Calculated properties

When holes in BaGa2O3S [Imm2] is calculated with HSE06+SOC (remark: The holes are so heavy that they may hop rather than move in bands, which the calculation assumes), the peak relaxation-time-normalized power factor at 300 K is 7.8 ×10¹⁰ W/(m K² s), the peak relaxation-time-normalized power factor at 600 K is 5.7 ×10¹⁰ W/(m K² s) and the peak relaxation-time-normalized power factor at 900 K is 6.5 ×10¹⁰ W/(m K² s). When holes in ScSeS [C2/m] is calculated with r²SCAN+SOC (remark: The undoped crystal's own electrons and holes change the coefficient by 10 μV/K or more up to 10¹⁹ per cm³ at 600 K and up to 10²⁰ at 900 K, and the second set's often at heavier doping and lower temperature too. Those values hang on the gap, and on giving electrons and holes the same relaxation time. r2SCAN usually makes a gap too narrow. HSE06 gives these bands a gap of 0.89 eV), the peak relaxation-time-normalized power factor at 300 K is 24 ×10¹⁰ W/(m K² s), the peak relaxation-time-normalized power factor at 600 K is 57 ×10¹⁰ W/(m K² s) and the peak relaxation-time-normalized power factor at 900 K is 79 ×10¹⁰ W/(m K² s). When p-type carriers in Mg<sub>7</sub>Si<sub>8</sub>O<sub>22</sub>(O<sub>2</sub>) [C2/m] is calculated with r²SCAN+SOC (remark: The holes are so heavy that they may hop rather than move in bands, which the calculation assumes), the peak relaxation-time-normalized power factor at 300 K is 0.11 ×10¹⁰ W/(m K² s), the peak relaxation-time-normalized power factor at 600 K is 0.054 ×10¹⁰ W/(m K² s) and the peak relaxation-time-normalized power factor at 900 K is 0.037 ×10¹⁰ W/(m K² s). When conduction-band electrons in copper cadmium gallium selenide (CuCd<sub>2</sub>GaSe<sub>4</sub>) [I-42m] is calculated with r²SCAN+SOC (remark: The undoped crystal's own electrons and holes change the coefficient by 10 μV/K or more up to 10¹⁸ per cm³ at 900 K, and the second set's often at heavier doping and lower temperature too. Those values hang on the gap, and on giving electrons and holes the same relaxation time. r2SCAN usually makes a gap too narrow. HSE06 gives these bands a gap of 1.29 eV), the peak relaxation-time-normalized power factor at 300 K is 1.1 ×10¹⁰ W/(m K² s), the peak relaxation-time-normalized power factor at 600 K is 3.0 ×10¹⁰ W/(m K² s) and the peak relaxation-time-normalized power factor at 900 K is 5.5 ×10¹⁰ W/(m K² s). When conduction-band electrons in gamma-InSe [R3m] is calculated with r²SCAN+SOC, the maximum PF/τ at 600 K with a Seebeck coefficient of at least 100 μV/K in magnitude is 3.8 ×10¹⁰ W/(m K² s) and the maximum PF/τ at 900 K with a Seebeck coefficient of at least 100 μV/K in magnitude is 7.9 ×10¹⁰ W/(m K² s). We ran HSE06+SOC on electrons in CaNb2O6 [Pbcn] (remark: The electrons are so heavy that they may hop rather than move in bands, which the calculation assumes) and found that its peak relaxation-time-normalized power factor at 300 K is 14 ×10¹⁰ W/(m K² s), its peak relaxation-time-normalized power factor at 600 K is 18 ×10¹⁰ W/(m K² s) and its peak relaxation-time-normalized power factor at 900 K is 19 ×10¹⁰ W/(m K² s). When holes in MgB2C2 [Pnnm] is calculated with r²SCAN+SOC, the maximum PF/τ at 300 K with a Seebeck coefficient of at least 100 μV/K in magnitude is 4.8 ×10¹⁰ W/(m K² s). We ran HSE06+SOC on conduction-band electrons in barium palladium fluoride (BaPdF<sub>4</sub>) [I4/mcm] and found that its peak relaxation-time-normalized power factor at 300 K is 11 ×10¹⁰ W/(m K² s), its peak relaxation-time-normalized power factor at 600 K is 21 ×10¹⁰ W/(m K² s) and its peak relaxation-time-normalized power factor at 900 K is 22 ×10¹⁰ W/(m K² s). When p-type carriers in C<sub>6</sub>H<sub>12</sub>Li<sub>2</sub>O<sub>12</sub>S<sub>2</sub> [P-1] is calculated with HSE06+SOC (remark: The holes are so heavy that they may hop rather than move in bands, which the calculation assumes), the peak relaxation-time-normalized power factor at 300 K is 4.7 ×10¹⁰ W/(m K² s), the peak relaxation-time-normalized power factor at 600 K is 2.9 ×10¹⁰ W/(m K² s) and the peak relaxation-time-normalized power factor at 900 K is 2.0 ×10¹⁰ W/(m K² s). We ran HSE06 hybrid DFT on conduction-band electrons in dysprosium molybdenum boride (DyMoB<sub>4</sub>) [Pbam] and found that its peak relaxation-time-normalized power factor at 300 K is 21 ×10¹⁰ W/(m K² s), its peak relaxation-time-normalized power factor at 600 K is 56 ×10¹⁰ W/(m K² s) and its peak relaxation-time-normalized power factor at 900 K is 81 ×10¹⁰ W/(m K² s). We ran r²SCAN+SOC on conduction-band electrons in Mg<sub>3</sub>TeSe<sub>2</sub> [Cc] and found that its peak relaxation-time-normalized power factor at 300 K is 5.7 ×10¹⁰ W/(m K² s), its peak relaxation-time-normalized power factor at 600 K is 19 ×10¹⁰ W/(m K² s) and its peak relaxation-time-normalized power factor at 900 K is 34 ×10¹⁰ W/(m K² s). We ran HSE06+SOC on conduction-band electrons in lutetium bismuth oxide (LuBi<sub>3</sub>O<sub>6</sub>) [R-3] and found that its peak relaxation-time-normalized power factor at 300 K is 9.2 ×10¹⁰ W/(m K² s), its peak relaxation-time-normalized power factor at 600 K is 15 ×10¹⁰ W/(m K² s) and its peak relaxation-time-normalized power factor at 900 K is 18 ×10¹⁰ W/(m K² s). When p-type carriers in barium vanadium nitride (Ba<sub>4</sub>VN<sub>4</sub>) [P-1] is calculated with r²SCAN+SOC (remark: The undoped crystal's own electrons and holes change the coefficient by 10 μV/K or more up to 10¹⁹ per cm³ at 300 K, up to 10²⁰ at 600 K and up to 10²⁰ at 900 K, and the second set's often at heavier doping and lower temperature too. Those values, of which some even have their sign reversed, hang on the gap, and on giving electrons and holes the same relaxation time. r2SCAN usually makes a gap too narrow. HSE06 gives these bands a gap of 0.36 eV), the peak relaxation-time-normalized power factor at 300 K is 8.7 ×10¹⁰ W/(m K² s), the peak relaxation-time-normalized power factor at 600 K is 13 ×10¹⁰ W/(m K² s) and the peak relaxation-time-normalized power factor at 900 K is 8.9 ×10¹⁰ W/(m K² s). We ran r²SCAN+SOC on p-type carriers in Ca(PF<sub>6</sub>)F [P-1] (remark: The holes are so heavy that they may hop rather than move in bands, which the calculation assumes) and found that its peak relaxation-time-normalized power factor at 300 K is 6.8 ×10¹⁰ W/(m K² s), its peak relaxation-time-normalized power factor at 600 K is 7.3 ×10¹⁰ W/(m K² s) and its peak relaxation-time-normalized power factor at 900 K is 7.0 ×10¹⁰ W/(m K² s). When p-type carriers in barium magnesium platinum oxide (Ba<sub>3</sub>MgPtO<sub>6</sub>) [R-3c] is calculated with HSE06+SOC (remark: The holes are so heavy that they may hop rather than move in bands, which the calculation assumes), the peak relaxation-time-normalized power factor at 300 K is 6.9 ×10¹⁰ W/(m K² s), the peak relaxation-time-normalized power factor at 600 K is 6.1 ×10¹⁰ W/(m K² s) and the peak relaxation-time-normalized power factor at 900 K is 5.6 ×10¹⁰ W/(m K² s). We ran HSE06+SOC on p-type carriers in Nb<sub>2</sub>NiSe<sub>2</sub>S<sub>4</sub> [C2/m] and found that its peak relaxation-time-normalized power factor at 300 K is 0.10 ×10¹⁰ W/(m K² s). When p-type carriers in InSbSe<sub>2</sub> [R-3m] is calculated with r²SCAN+SOC (remark: The undoped crystal's own electrons and holes change the coefficient by 10 μV/K or more up to 10²⁰ per cm³ at 300 K, up to 10²⁰ at 600 K and up to 10²⁰ at 900 K, and the second set's often at heavier doping and lower temperature too. Those values hang on the overlap, and on giving electrons and holes the same relaxation time. r2SCAN can close a real gap. HSE06 gives these bands no gap), the peak relaxation-time-normalized power factor at 300 K is 31 ×10¹⁰ W/(m K² s), the peak relaxation-time-normalized power factor at 600 K is 92 ×10¹⁰ W/(m K² s) and the peak relaxation-time-normalized power factor at 900 K is 140 ×10¹⁰ W/(m K² s). We ran r²SCAN+SOC on p-type carriers in half-Heusler TiIrSb [F-43m] (remark: The undoped crystal's own electrons and holes change the coefficient by 10 μV/K or more up to 10¹⁹ per cm³ at 900 K, and the second set's often at heavier doping and lower temperature too. Those values hang on the gap, and on giving electrons and holes the same relaxation time. HSE06 gives these bands a gap of 1.59 eV) and found that its maximum PF/τ at 300 K with a Seebeck coefficient of at least 100 μV/K in magnitude is 9.8 ×10¹⁰ W/(m K² s). We ran HSE06+SOC on p-type carriers in Ag<sub>3</sub>SbS<sub>4</sub> [Pmn2<sub>1</sub>] and found that its maximum PF/τ at 300 K with a Seebeck coefficient of at least 100 μV/K in magnitude is 9.1 ×10¹⁰ W/(m K² s). When p-type carriers in chalcopyrite CdGeAs<sub>2</sub> is calculated with HSE06+SOC, the maximum PF/τ at 300 K with a Seebeck coefficient of at least 100 μV/K in magnitude is 4.5 ×10¹⁰ W/(m K² s) and the maximum PF/τ at 600 K with a Seebeck coefficient of at least 100 μV/K in magnitude is 22 ×10¹⁰ W/(m K² s). When electrons in pilsenite (Bi4Te3) [R-3m] is calculated with r²SCAN+SOC (remark: The undoped crystal's own electrons and holes change the coefficient by 10 μV/K or more up to 10¹⁹ per cm³ at 300 K, up to 10²⁰ at 600 K and up to 10²⁰ at 900 K, and the second set's often at heavier doping and lower temperature too. Those values hang on the overlap, and on giving electrons and holes the same relaxation time. r2SCAN can close a real gap), the peak relaxation-time-normalized power factor at 600 K is 59 ×10¹⁰ W/(m K² s) and the peak relaxation-time-normalized power factor at 900 K is 76 ×10¹⁰ W/(m K² s). We ran HSE06+SOC on holes in C2H3CuN4 [P21/c] and found that its peak relaxation-time-normalized power factor at 300 K is 15 ×10¹⁰ W/(m K² s), its peak relaxation-time-normalized power factor at 600 K is 18 ×10¹⁰ W/(m K² s) and its peak relaxation-time-normalized power factor at 900 K is 16 ×10¹⁰ W/(m K² s). When electrons in Y(SeO3)F [P21/c] is calculated with HSE06+SOC, the peak relaxation-time-normalized power factor at 300 K is 11 ×10¹⁰ W/(m K² s), the peak relaxation-time-normalized power factor at 600 K is 23 ×10¹⁰ W/(m K² s) and the peak relaxation-time-normalized power factor at 900 K is 30 ×10¹⁰ W/(m K² s). We ran r²SCAN+SOC on electrons in Tl3TaSe4 [I-43m] and found that its peak relaxation-time-normalized power factor at 300 K is 14 ×10¹⁰ W/(m K² s), its peak relaxation-time-normalized power factor at 600 K is 32 ×10¹⁰ W/(m K² s) and its peak relaxation-time-normalized power factor at 900 K is 45 ×10¹⁰ W/(m K² s). When conduction-band electrons in calcium lanthanum tantalum nitride (CaLa<sub>2</sub>Ta<sub>2</sub>N<sub>6</sub>) [I4/mmm] is calculated with HSE06+SOC, the peak relaxation-time-normalized power factor at 300 K is 8.1 ×10¹⁰ W/(m K² s), the peak relaxation-time-normalized power factor at 600 K is 25 ×10¹⁰ W/(m K² s) and the peak relaxation-time-normalized power factor at 900 K is 42 ×10¹⁰ W/(m K² s). We ran r²SCAN+SOC on holes in PbSe [P63mc] (remark: The undoped crystal's own electrons and holes change the coefficient by 10 μV/K or more up to 10¹⁸ per cm³ at 300 K, up to 10¹⁹ at 600 K and up to 10²⁰ at 900 K, and the second set's often at heavier doping and lower temperature too. Those values, of which some even have their sign reversed, hang on the gap, and on giving electrons and holes the same relaxation time. r2SCAN usually makes a gap too narrow. HSE06 gives these bands a gap of 0.11 eV) and found that its peak relaxation-time-normalized power factor at 300 K is 5.3 ×10¹⁰ W/(m K² s), its peak relaxation-time-normalized power factor at 600 K is 19 ×10¹⁰ W/(m K² s) and its peak relaxation-time-normalized power factor at 900 K is 37 ×10¹⁰ W/(m K² s). When conduction-band electrons in silver rhodium sulfide (AgRhS<sub>2</sub>) [R-3m] is calculated with HSE06+SOC, the peak relaxation-time-normalized power factor at 300 K is 15 ×10¹⁰ W/(m K² s), the peak relaxation-time-normalized power factor at 600 K is 42 ×10¹⁰ W/(m K² s) and the peak relaxation-time-normalized power factor at 900 K is 86 ×10¹⁰ W/(m K² s). We ran HSE06+SOC on electrons in Sr3Lu4O9 [R32] and found that its peak relaxation-time-normalized power factor at 300 K is 2.7 ×10¹⁰ W/(m K² s), its peak relaxation-time-normalized power factor at 600 K is 7.2 ×10¹⁰ W/(m K² s) and its peak relaxation-time-normalized power factor at 900 K is 12 ×10¹⁰ W/(m K² s). We ran r²SCAN+SOC on p-type carriers in elpasolite Cs<sub>2</sub>NaLaCl<sub>6</sub> and found that its peak relaxation-time-normalized power factor at 300 K is 27 ×10¹⁰ W/(m K² s), its peak relaxation-time-normalized power factor at 600 K is 38 ×10¹⁰ W/(m K² s) and its peak relaxation-time-normalized power factor at 900 K is 40 ×10¹⁰ W/(m K² s). When p-type carriers in beta-Mg<sub>2</sub>P<sub>2</sub>O<sub>7</sub> is calculated with r²SCAN+SOC, the peak relaxation-time-normalized power factor at 300 K is 9.0 ×10¹⁰ W/(m K² s), the peak relaxation-time-normalized power factor at 600 K is 18 ×10¹⁰ W/(m K² s) and the peak relaxation-time-normalized power factor at 900 K is 24 ×10¹⁰ W/(m K² s). When conduction-band electrons in gallium tantalum oxide (GaTaO<sub>4</sub>) [C2/m] is calculated with r²SCAN+SOC, the peak relaxation-time-normalized power factor at 300 K is 15 ×10¹⁰ W/(m K² s), the peak relaxation-time-normalized power factor at 600 K is 32 ×10¹⁰ W/(m K² s) and the peak relaxation-time-normalized power factor at 900 K is 38 ×10¹⁰ W/(m K² s). We ran HSE06+SOC on holes in As2Se2S [C2/m] and found that its maximum PF/τ at 300 K with a Seebeck coefficient of at least 100 μV/K in magnitude is 11 ×10¹⁰ W/(m K² s).